DFT results

According to PET-OMAD-S (machine-learned potential), rhombohedral Al3GaO6 (R3) has a unit cell volume (hexagonal axes) of 265.4 Å³ and a number of formula units Z of 3.
At the DFT (r2SCAN) level, cubic BaAcMgNbO6 (F-43m) shows a unit cell volume (40 atoms) of 532.8 Å³.
According to DFT-PBE, monoclinic Fe3NiSb3As5 (Pm) has a unit cell volume of 209.8 Å³, a number of formula units Z of 1 and a volume per atom of 17.48 Å³.
According to r2SCAN+rVV10, C2H8CdN4O8Re2S2 (P21/c) has a unit cell volume of 663.7 Å³ and a number of formula units Z of 2.
According to DFT (r2SCAN), triclinic La4BiSb2Te (P-1) has a unit cell volume of 565.9 Å³ and a number of formula units Z of 2.
At the DFT (r2SCAN) level, cubic Sr8CaCu4Re3O24 (Pm-3m) shows a unit cell volume of 508.4 Å³ and a number of formula units Z of 1.
At the LAK level, tetragonal TiO2 (P4_2/nmc) shows a unit cell volume of 60.77 Å³ and a number of atoms in the cell of 6.
According to hybrid DFT (HSE06), tetragonal RhPdZnAl (P4mm) has a unit cell volume (Z = 1) of 54.59 Å³.
At the rMS-RPBEl level, tetragonal Lu2FeO4 (I4/mmm) (remark: doubtful: the cells may be in different spin or electronic states, so their differences needn't come from the stated change) shows a unit cell volume (14 atoms) of 163.4 Å³.
According to r2SCAN+U, hexagonal Rb3CoO3Br (P6_3/m) has a unit cell volume of 377.9 Å³ and a number of formula units Z of 2.
According to DFT-PBEsol, epsilon-FeSi (P2_13) has a unit cell volume of 86.51 Å³ and a number of atoms in the cell of 8.
According to r2SCAN+rVV10, Pd3Ag2HgTe2 (Pmma) has a unit cell volume of 308.2 Å³ and a number of atoms in the cell of 16.